{"compound": "monoclinic BiMnSe₂Br", "space_group": "C2/m", "method": "r2SCAN+rVV10", "density [g/cc]": 6.50, "atomisation energy per atom [eV per atom]": 3.36}